r2SCAN+rVV10 run on nickel ditelluride (Pnnm) finished: unit-cell volume = 134.5 Å³, number of atoms in the cell = 6
HSE06 run on In2Al5P4As3 (R3m) finished: unit-cell volume (hexagonal axes, Z = 3) = 963.5 Å³
PET-OMat-S (machine-learned potential) run on In5PdCa (P4/mmm) finished: unit-cell volume (Z = 1) = 172.8 Å³
r2SCAN+U run on TiInF4 (C2/c) finished: unit-cell volume = 366.0 Å³, number of formula units Z = 4, volume per atom = 15.25 Å³